Computed values

Cu₃Sb₄Y₃ (space group I4̄3d), element: Sb / r²SCAN, harmonic / RMS displacement of Sb along one axis at 298 K (r2SCAN) 0.076 Å
RhRuSb₂ (space group P2₁/c), element: Sb / r²SCAN, harmonic / RMS displacement of Sb along one axis at 298 K (r2SCAN) 0.064 Å